Computed values

rhombohedral ordered InP0.5As0.5 (#160) / PET-OMat-S (machine-learned potential) / conventional cell volume (hexagonal axes, 24 atoms): 672.5 Å³
argyrodite Li6PO5Cl / LAK / conventional cell volume: 558.4 Å³ / number of formula units Z: 4
tetragonal Pt5Ag4 (#139) / r²SCAN / conventional cell volume (Z = 2): 287.5 Å³
Hf2RuRh (Fm-3m) / GGA-PBEsol / conventional cell volume (Z = 4): 266.8 Å³
cubic Ca2CdSi (#225) / r²SCAN / conventional cell volume: 398.8 Å³ / number of formula units Z: 4 / volume per atom: 24.93 Å³
triclinic Zn6Fe10S21 (#1) / r²SCAN / conventional cell volume: 762.9 Å³ / number of formula units Z: 1
ErNiIn (P-62m) / GGA-PBEsol / conventional cell volume: 170.5 Å³ / number of formula units Z: 3 / volume per atom: 18.95 Å³
VRh (Cmmm) / r²SCAN / conventional cell volume (Z = 4): 107.4 Å³
monoclinic WSeS (tungsten sulfoselenide) (#8) / GFN1-xTB (tight binding) (remark: doubtful: it relaxed to a cell whose proportions differ from the given one's by over 8%) / conventional cell volume: 320.3 Å³ / number of atoms in the cell: 18
Zr36Ni11BiN12 (Pm) / r²SCAN / conventional cell volume: 1001 Å³ / number of formula units Z: 1 / volume per atom: 16.69 Å³
hexagonal Mg2InN (#194) / r²SCAN / conventional cell volume: 143.7 Å³ / number of atoms in the cell: 8 / volume per atom: 17.96 Å³
rhombohedral Li2ReS3 (#167) / GGA-PBEsol / conventional cell volume (hexagonal axes): 514.5 Å³ / number of atoms in the cell: 36